Calculated properties

Task: estimate the r²SCAN + spin-orbit coupling result for free holes in tetragonal Ag₂AlBO₄ (No. 82) (remark: The undoped crystal's own electrons and holes change the coefficient by 10 μV/K or more up to 10¹⁸ per cm³ at 900 K, and the second set's often at heavier doping and lower temperature too. Those values hang on the gap, and on giving electrons and holes the same relaxation time. r2SCAN usually makes a gap too narrow. HSE06 gives these bands a gap of 2.44 eV; The holes are so heavy that they may hop rather than move in bands, which the calculation assumes).
Answer: thermopower at 300 K for a doping level of 1e+18 cm⁻³ 828 μV/K, thermopower at 300 K for a doping level of 1e+19 cm⁻³ 629 μV/K, thermopower at 300 K for a doping level of 1e+20 cm⁻³ 431 μV/K and thermopower at 300 K for a doping level of 1e+21 cm⁻³ 232 μV/K

Q: What does HSE06 + spin-orbit coupling give for electron carriers in tetragonal C₁₆H₂₄AgKN₄O₁₂ (No. 87) (remark: The electrons are so heavy that they may hop rather than move in bands, which the calculation assumes)?
A: The thermopower at 300 K for a doping level of 1e+18 cm⁻³ is -708 μV/K, the thermopower at 300 K for a doping level of 1e+19 cm⁻³ is -509 μV/K and the thermopower at 300 K for a doping level of 1e+20 cm⁻³ is -309 μV/K.

Task: estimate the r²SCAN + spin-orbit coupling result for electron carriers in orthorhombic HfNiSi (No. 62) (remark: The undoped crystal's own electrons and holes change the coefficient by 10 μV/K or more up to 10²¹ per cm³ at 300 K, up to 10²¹ at 600 K and up to 10²¹ at 900 K, and the second set's often at heavier doping and lower temperature too. Those values hang on the overlap, and on giving electrons and holes the same relaxation time. HSE06 gives these bands no gap).
Answer: thermopower at 300 K for a doping level of 1e+18 cm⁻³ -44 μV/K, thermopower at 300 K for a doping level of 1e+19 cm⁻³ -45 μV/K, thermopower at 300 K for a doping level of 1e+20 cm⁻³ -53 μV/K and thermopower at 300 K for a doping level of 1e+21 cm⁻³ -65 μV/K

Q: What does HSE06 + spin-orbit coupling give for free holes in rhombohedral MgSb₂Te₄ (No. 166)?
A: The thermopower at 300 K for a doping level of 1e+18 cm⁻³ is 349 μV/K, the thermopower at 300 K for a doping level of 1e+19 cm⁻³ is 176 μV/K, the thermopower at 300 K for a doping level of 1e+20 cm⁻³ is 74 μV/K and the thermopower at 300 K for a doping level of 1e+21 cm⁻³ is 58 μV/K.

Task: estimate the r²SCAN + spin-orbit coupling result for free holes in trigonal MgZn₇O₈ (No. 156).
Answer: thermopower at 300 K for a doping level of 1e+18 cm⁻³ 639 μV/K, thermopower at 300 K for a doping level of 1e+19 cm⁻³ 442 μV/K, thermopower at 300 K for a doping level of 1e+20 cm⁻³ 254 μV/K and thermopower at 300 K for a doping level of 1e+21 cm⁻³ 104 μV/K

Task: estimate the HSE06 + spin-orbit coupling result for free holes in triclinic BaNpO₄(OH)·H₂O (No. 2).
Answer: thermopower at 300 K for a doping level of 1e+18 cm⁻³ 658 μV/K, thermopower at 300 K for a doping level of 1e+19 cm⁻³ 460 μV/K, thermopower at 300 K for a doping level of 1e+20 cm⁻³ 265 μV/K and thermopower at 300 K for a doping level of 1e+21 cm⁻³ 87 μV/K

Q: What does HSE06 + spin-orbit coupling give for free holes in tetragonal Sr₂GaNbO₆ (No. 87)?
A: The thermopower at 300 K for a doping level of 1e+18 cm⁻³ is 718 μV/K, the thermopower at 300 K for a doping level of 1e+19 cm⁻³ is 520 μV/K, the thermopower at 300 K for a doping level of 1e+20 cm⁻³ is 323 μV/K and the thermopower at 300 K for a doping level of 1e+21 cm⁻³ is 138 μV/K.

Task: estimate the r²SCAN + spin-orbit coupling result for electron carriers in tetragonal silver cadmium iodide (No. 121).
Answer: thermopower at 300 K for a doping level of 1e+18 cm⁻³ -324 μV/K, thermopower at 300 K for a doping level of 1e+19 cm⁻³ -145 μV/K and thermopower at 300 K for a doping level of 1e+20 cm⁻³ -41 μV/K